DFT results

We ran PET-MAD-S 1.6 (machine-learned potential) on PbSr4O5 (C2/m, #12) and found that its unit-cell volume is 345.3 Å³, its number of formula units Z is 2 and its volume per atom is 17.26 Å³.